First-principles data

crystal & space group & functional & remark & result \\
\hline
TiGeO4 & Cmmm & PBEsol & doubtful: two programs disagree under PBEsol & bulk elastic modulus 227 GPa \\
interface of In$_{0.875}$Al$_{0.125}$As$_{0.3125}$P$_{0.6875}$ with Zn$_{0.4375}$Cd$_{0.3125}$Mg$_{0.25}$Se, (110) orientation, at the in-plane lattice constant of InP & - & HSE06+SOC & - & valence band offset of In$_{0.875}$Al$_{0.125}$As$_{0.3125}$P$_{0.6875}$ with respect to Zn$_{0.4375}$Cd$_{0.3125}$Mg$_{0.25}$Se 0.764 eV; theoretical band gap E$_g$ of In$_{0.875}$Al$_{0.125}$As$_{0.3125}$P$_{0.6875}$ 1.289 eV; theoretical band gap E$_g$ of Zn$_{0.4375}$Cd$_{0.3125}$Mg$_{0.25}$Se 2.163 eV \\